Q: What does N12 give for the Li-Ta-Pt-Zn compound LiTaPtZn (space group F4̄3m)?
A: The electron effective mass is 0.34 m₀.

Task: estimate the r²SCAN+rVV10 result for LiBaInSb₂ (lithium barium indium antimonide) (space group I4̄m2).
Answer: electron effective mass 0.26 m₀